First-principles data

| compound | space group | case | method | cleavage energy [J/m2] |
|---|---|---|---|---|
| Ti$_{2}$Pt$_{3}$Se$_{10}$ | C2/m, No. 12 | sheet, 1L | rVV10 | 0.5 |
| SnGeO$_{3}$ | R-3, No. 148 | sheet, 2-layer slab | rVV10 | 0.4 |
| Pb$_{2}$GeBr$_{6}$ | P-31m, No. 162 | sheet, 4-layer slab | rVV10 | 0.2 |
| Bi$_{5}$SbSe$_{3}$Te$_{6}$ | Cm, No. 8 | sheet, 1L | r2SCAN+D3(BJ) | 0.3 |
| MnS2 | P-3m1 | sheet, 2 layers | r2SCAN+rVV10 | 0.3 |
| 16H polytype of CdI$_{2}$ | P6$_{3}$mc, No. 186 | sheet, 2-layer slab | LDA | 0.1 |